At the r2SCAN+SOC level, the lanthanum yttrium tantalum oxide La2YTaO7 in Cmcm, no. 63 shows a r2SCAN gap with the coupling of 3.85 eV.

According to r2SCAN+SOC, Cd5PoS4 in I-4m2, no. 119 has a r2SCAN gap with the coupling of 0.00 eV.

According to r2SCAN+SOC, La4O4SeS2 in Amm2, no. 38 has a r2SCAN gap with the coupling of 2.51 eV.

According to r2SCAN+SOC, C7H3OClF2 in P-1, no. 2 has a r2SCAN gap with the coupling of 3.00 eV.

Measurements on Y4Si2O7S3 (I41/amd) find a band gap of 3.6 eV (approximate). According to r2SCAN+SOC, Y4Si2O7S3 in I41/amd has a r2SCAN gap with the coupling of 2.96 eV.

According to r2SCAN+SOC, the magnesium indium gallium sulfide MgInGaS4 in Imma, no. 74 has a r2SCAN gap with the coupling of 1.33 eV.

At the r2SCAN+SOC level, the strontium calcium tin telluride SrCa2SnTe4 in P2/m, no. 10 shows a r2SCAN gap with the coupling of 1.92 eV.

At the r2SCAN+SOC level, W2MoSe4S2 in P3m1, no. 156 shows a r2SCAN gap with the coupling of 0.63 eV.